{"compound": "MgIn2HfO6", "space_group": "#146", "method": "RPA@r²SCAN", "E_form [eV per atom]": -2.62}
{"compound": "Rh5Cu", "space_group": "P-3m1", "method": "rVV10", "E_form [eV per atom]": 0.02}
{"compound": "Mg3N2", "space_group": "#167", "lab value": "Mg3N2 (Ia-3): formation enthalpy = -461.1 kJ/mol (298 K)", "method": "r2SCAN", "E_form [eV per atom]": -0.87}
{"compound": "LaYGa2", "space_group": "#38", "method": "optPBE-vdW", "E_form [eV per atom]": -0.63}
{"compound": "Pt8SnGe", "space_group": "C2/m", "method": "BEEF-vdW", "E_form [eV per atom]": -0.17}
{"compound": "FeAuSe2", "space_group": "Ibam", "method": "r²SCAN+rVV10", "E_form [eV per atom]": -0.23}
{"compound": "CaB2C2", "space_group": "#140", "method": "r2SCAN", "E_form [eV per atom]": -0.48}
{"compound": "Cu2InSeS2", "space_group": "#9", "method": "r2SCAN", "E_form [eV per atom]": -0.50}
{"compound": "RbHgBiBr3Cl3", "space_group": "P1", "method": "MS-PBEl", "E_form [eV per atom]": -1.00}
{"compound": "SrIn2O4", "space_group": "#62", "method": "r²SCAN+rVV10", "E_form [eV per atom]": -2.31}
{"compound": "MoTlOF2", "space_group": "#123", "method": "vdW-DF-cx", "remark": "doubtful", "E_form [eV per atom]": -1.73}
{"compound": "SrSnS3", "space_group": "#62", "method": "HSE06+D3", "E_form [eV per atom]": -1.35}